| Crystal | Space group | Method | Result |
|---|---|---|---|
| ordered SnTe0.75Se0.25 | Cmmm | r²SCAN+rVV10 | zz component of the Se electric-field-gradient tensor in its principal axis system -1.89 ×10²¹ V/m²; EFG asymmetry parameter η at the Se site 0.76 |
| LaMg8Ni4 | I4/mmm | r2SCAN | zz component of the La electric-field-gradient tensor in its principal axis system 6.23 ×10²¹ V/m²; EFG asymmetry parameter η at the La site 0.00; La quadrupolar coupling constant CQ (absolute value) 31.0 MHz; La NQR frequency ν_NQR (highest line) 6.65 MHz; zz component of the Ni electric-field-gradient tensor in its principal axis system -3.15 ×10²¹ V/m²; EFG asymmetry parameter η at the Ni site 0.57 |
| Ca2YScS4 | P2/m | r2SCAN | zz component of the Y electric-field-gradient tensor in its principal axis system -0.40 ×10²¹ V/m²; EFG asymmetry parameter η at the Y site 0.06; zz component of the Sc electric-field-gradient tensor in its principal axis system -0.24 ×10²¹ V/m²; EFG asymmetry parameter η at the Sc site 0.04; Sc quadrupolar coupling constant CQ (absolute value) 1.26 MHz; Sc NQR frequency ν_NQR (highest line) 0.271 MHz |
| CaO6RhY2 | P2_1/c | r2SCAN | zz component of the Rh electric-field-gradient tensor in its principal axis system -17.1 ×10²¹ V/m²; EFG asymmetry parameter η at the Rh site 0.40 |
| Ni7P3 | R-3 | r2SCAN | zz component of the P electric-field-gradient tensor in its principal axis system -2.49 ×10²¹ V/m²; EFG asymmetry parameter η at the P site 0.67 |
| LaMgRu | Cmce | r2SCAN | zz component of the La electric-field-gradient tensor in its principal axis system 26.8 ×10²¹ V/m²; EFG asymmetry parameter η at the La site 0.59; La quadrupolar coupling constant CQ (absolute value) 133 MHz; La NQR frequency ν_NQR (highest line) 27.5 MHz; zz component of the Mg electric-field-gradient tensor in its principal axis system -2.95 ×10²¹ V/m²; EFG asymmetry parameter η at the Mg site 0.47 |
| GdHO2 | P2_1/m | r2SCAN | zz component of the Gd electric-field-gradient tensor in its principal axis system -3.60 ×10²¹ V/m²; EFG asymmetry parameter η at the Gd site 0.11; Gd quadrupolar coupling constant CQ (absolute value) 111 MHz; Gd NQR frequency ν_NQR (highest line) 55.4 MHz; zz component of the H electric-field-gradient tensor in its principal axis system 4.53 ×10²¹ V/m²; EFG asymmetry parameter η at the H site 0.00 |
| BiIn4Te2 | I4_1/amd | r²SCAN+rVV10 | zz component of the In electric-field-gradient tensor in its principal axis system -5.05 ×10²¹ V/m²; EFG asymmetry parameter η at the In site 0.71; In quadrupolar coupling constant CQ (absolute value) 94.2 MHz; In NQR frequency ν_NQR (highest line) 15.0 MHz; zz component of the Bi electric-field-gradient tensor in its principal axis system -30.3 ×10²¹ V/m²; EFG asymmetry parameter η at the Bi site 0.00 |
| C8H12CuN6O4 | P-1 | r²SCAN+rVV10 | zz component of the Cu electric-field-gradient tensor in its principal axis system -7.53 ×10²¹ V/m²; EFG asymmetry parameter η at the Cu site 0.54; Cu quadrupolar coupling constant CQ (absolute value) 40.1 MHz; Cu NQR frequency ν_NQR (highest line) 21.0 MHz |
| GaNbPd | P6_3/mmc | r2SCAN | zz component of the Nb electric-field-gradient tensor in its principal axis system -9.83 ×10²¹ V/m²; EFG asymmetry parameter η at the Nb site 0.00; Nb quadrupolar coupling constant CQ (absolute value) 76.0 MHz; Nb NQR frequency ν_NQR (highest line) 12.7 MHz; zz component of the Pd electric-field-gradient tensor in its principal axis system 1.85 ×10²¹ V/m²; EFG asymmetry parameter η at the Pd site 0.00 |
| Au2Sn2Sr | I4/mmm | r2SCAN | zz component of the Sr electric-field-gradient tensor in its principal axis system 4.24 ×10²¹ V/m²; EFG asymmetry parameter η at the Sr site 0.00; Sr quadrupolar coupling constant CQ (absolute value) 31.3 MHz; Sr NQR frequency ν_NQR (highest line) 5.22 MHz; zz component of the Sn electric-field-gradient tensor in its principal axis system -12.0 ×10²¹ V/m²; EFG asymmetry parameter η at the Sn site 0.00 |
| InScSn | Cmcm | r2SCAN | zz component of the Sc electric-field-gradient tensor in its principal axis system 0.19 ×10²¹ V/m²; EFG asymmetry parameter η at the Sc site 0.40; Sc quadrupolar coupling constant CQ (absolute value) 1.02 MHz; Sc NQR frequency ν_NQR (highest line) 0.215 MHz; zz component of the In electric-field-gradient tensor in its principal axis system 2.33 ×10²¹ V/m²; EFG asymmetry parameter η at the In site 0.40 |
| NSn2Sr2 | P2_1/m | r²SCAN+rVV10 | zz component of the N electric-field-gradient tensor in its principal axis system 3.85 ×10²¹ V/m²; EFG asymmetry parameter η at the N site 0.18; N quadrupolar coupling constant CQ (absolute value) 1.90 MHz; N NQR frequency ν_NQR (highest line) 1.51 MHz |
| AuHfInZr | P4mm | r2SCAN | zz component of the Hf electric-field-gradient tensor in its principal axis system 12.1 ×10²¹ V/m²; EFG asymmetry parameter η at the Hf site 0.00; Hf quadrupolar coupling constant CQ (absolute value) 983 MHz; Hf NQR frequency ν_NQR (highest line) 211 MHz; zz component of the Zr electric-field-gradient tensor in its principal axis system 3.17 ×10²¹ V/m²; EFG asymmetry parameter η at the Zr site 0.00 |
| KPbPSe4 | P21/m | r²SCAN+rVV10 | zz component of the P electric-field-gradient tensor in its principal axis system 0.78 ×10²¹ V/m²; EFG asymmetry parameter η at the P site 0.41 |
| IrMg3Y3Zn2 | P-62m | r2SCAN | zz component of the Y electric-field-gradient tensor in its principal axis system 2.88 ×10²¹ V/m²; EFG asymmetry parameter η at the Y site 0.85; zz component of the Mg electric-field-gradient tensor in its principal axis system 1.02 ×10²¹ V/m²; EFG asymmetry parameter η at the Mg site 0.13; Mg quadrupolar coupling constant CQ (absolute value) 4.91 MHz; Mg NQR frequency ν_NQR (highest line) 1.47 MHz |
| Cr5B2As | I4/mcm | r2SCAN | zz component of the B electric-field-gradient tensor in its principal axis system 0.47 ×10²¹ V/m²; EFG asymmetry parameter η at the B site 0.53; B quadrupolar coupling constant CQ (absolute value) 0.458 MHz; B NQR frequency ν_NQR (highest line) 0.240 MHz; zz component of the As electric-field-gradient tensor in its principal axis system 7.05 ×10²¹ V/m²; EFG asymmetry parameter η at the As site 0.00 |
| PdPtSb6 | C2/m | r²SCAN+rVV10 | zz component of the Pd electric-field-gradient tensor in its principal axis system -0.58 ×10²¹ V/m²; Pd quadrupolar coupling constant CQ (absolute value) 9.27 MHz; Pd NQR frequency ν_NQR (highest line) 2.70 MHz |
| LaCrSi2 | Cmcm | r2SCAN | zz component of the La electric-field-gradient tensor in its principal axis system -1.63 ×10²¹ V/m²; EFG asymmetry parameter η at the La site 0.30; La quadrupolar coupling constant CQ (absolute value) 8.11 MHz; La NQR frequency ν_NQR (highest line) 1.72 MHz; zz component of the Cr electric-field-gradient tensor in its principal axis system 1.38 ×10²¹ V/m²; EFG asymmetry parameter η at the Cr site 0.16 |
| BiCs3Pu2Te6 | C2/m | r²SCAN+rVV10 | zz component of the Bi electric-field-gradient tensor in its principal axis system -9.04 ×10²¹ V/m²; EFG asymmetry parameter η at the Bi site 0.11; Bi quadrupolar coupling constant CQ (absolute value) 92.2 MHz; Bi NQR frequency ν_NQR (highest line) 15.4 MHz |
| CdCs2F6Pb | Fm-3m | r2SCAN | zz component of the Cs electric-field-gradient tensor in its principal axis system 0.00 ×10²¹ V/m²; zz component of the Pb electric-field-gradient tensor in its principal axis system 0.00 ×10²¹ V/m²; zz component of the Cd electric-field-gradient tensor in its principal axis system 0.00 ×10²¹ V/m²; zz component of the F electric-field-gradient tensor in its principal axis system 6.20 ×10²¹ V/m²; EFG asymmetry parameter η at the F site 0.00 |
| Co2MgO6Sb | R3 | r²SCAN+U | zz component of the Mg electric-field-gradient tensor in its principal axis system 0.46 ×10²¹ V/m²; EFG asymmetry parameter η at the Mg site 0.00; Mg quadrupolar coupling constant CQ (absolute value) 2.19 MHz; Mg NQR frequency ν_NQR (highest line) 0.658 MHz; zz component of the Sb electric-field-gradient tensor in its principal axis system 2.85 ×10²¹ V/m²; EFG asymmetry parameter η at the Sb site 0.00 |
| AlMg3Sr2 | R-3m | r2SCAN | zz component of the Sr electric-field-gradient tensor in its principal axis system -1.53 ×10²¹ V/m²; EFG asymmetry parameter η at the Sr site 0.00; Sr quadrupolar coupling constant CQ (absolute value) 11.3 MHz; Sr NQR frequency ν_NQR (highest line) 1.88 MHz; zz component of the Mg electric-field-gradient tensor in its principal axis system -0.21 ×10²¹ V/m²; EFG asymmetry parameter η at the Mg site 0.31 |
| In3Sc3Se8Ti | R-3m | r²SCAN+rVV10 | zz component of the Sc electric-field-gradient tensor in its principal axis system -0.58 ×10²¹ V/m²; EFG asymmetry parameter η at the Sc site 0.09; Sc quadrupolar coupling constant CQ (absolute value) 3.06 MHz; Sc NQR frequency ν_NQR (highest line) 0.655 MHz; zz component of the In electric-field-gradient tensor in its principal axis system -3.50 ×10²¹ V/m²; EFG asymmetry parameter η at the In site 0.04 |
| AgBiF2S | Cmcm | r2SCAN | zz component of the S electric-field-gradient tensor in its principal axis system -3.52 ×10²¹ V/m²; EFG asymmetry parameter η at the S site 0.89; S quadrupolar coupling constant CQ (absolute value) 5.90 MHz; S NQR frequency ν_NQR (highest line) 3.31 MHz; zz component of the F electric-field-gradient tensor in its principal axis system 4.38 ×10²¹ V/m²; EFG asymmetry parameter η at the F site 0.72 |
| C20H16Cl2N4O8Pt | P-1 | r²SCAN+rVV10 | zz component of the Cl electric-field-gradient tensor in its principal axis system 0.62 ×10²¹ V/m²; EFG asymmetry parameter η at the Cl site 0.59; Cl quadrupolar coupling constant CQ (absolute value) 1.23 MHz; Cl NQR frequency ν_NQR (highest line) 0.647 MHz |
| BNi6Sr2 | Fm-3m | r2SCAN | zz component of the Sr electric-field-gradient tensor in its principal axis system 0.00 ×10²¹ V/m²; zz component of the Ni electric-field-gradient tensor in its principal axis system -0.40 ×10²¹ V/m²; EFG asymmetry parameter η at the Ni site 0.00; Ni quadrupolar coupling constant CQ (absolute value) 1.55 MHz; Ni NQR frequency ν_NQR (highest line) 0.774 MHz; zz component of the B electric-field-gradient tensor in its principal axis system 0.00 ×10²¹ V/m² |
| SrNi4Sn2 | I4/mcm | r2SCAN | zz component of the Sr electric-field-gradient tensor in its principal axis system 11.3 ×10²¹ V/m²; EFG asymmetry parameter η at the Sr site 0.00; Sr quadrupolar coupling constant CQ (absolute value) 83.5 MHz; Sr NQR frequency ν_NQR (highest line) 13.9 MHz; zz component of the Ni electric-field-gradient tensor in its principal axis system -1.77 ×10²¹ V/m²; EFG asymmetry parameter η at the Ni site 0.55 |
| TaI2Br3 | Pmmn | r²SCAN+rVV10 | zz component of the Ta electric-field-gradient tensor in its principal axis system -24.2 ×10²¹ V/m²; EFG asymmetry parameter η at the Ta site 0.32; Ta quadrupolar coupling constant CQ (absolute value) 1851 MHz; Ta NQR frequency ν_NQR (highest line) 392 MHz; zz component of the I electric-field-gradient tensor in its principal axis system 38.2 ×10²¹ V/m²; EFG asymmetry parameter η at the I site 0.70 |
| Cu8Ga2Si | C2/m | r2SCAN | zz component of the Ga electric-field-gradient tensor in its principal axis system -1.77 ×10²¹ V/m²; EFG asymmetry parameter η at the Ga site 0.43; Ga quadrupolar coupling constant CQ (absolute value) 7.32 MHz; Ga NQR frequency ν_NQR (highest line) 3.77 MHz |
| Ca2Ni3PtSb4 | P-4m2 | r2SCAN | zz component of the Ca electric-field-gradient tensor in its principal axis system 0.27 ×10²¹ V/m²; EFG asymmetry parameter η at the Ca site 0.83; Ca quadrupolar coupling constant CQ (absolute value) 0.271 MHz; Ca NQR frequency ν_NQR (highest line) 0.054 MHz |
| AgScZr | C2/m | r2SCAN | zz component of the Sc electric-field-gradient tensor in its principal axis system -1.60 ×10²¹ V/m²; EFG asymmetry parameter η at the Sc site 0.66; Sc quadrupolar coupling constant CQ (absolute value) 8.52 MHz; Sc NQR frequency ν_NQR (highest line) 1.74 MHz; zz component of the Zr electric-field-gradient tensor in its principal axis system 8.58 ×10²¹ V/m²; EFG asymmetry parameter η at the Zr site 0.01 |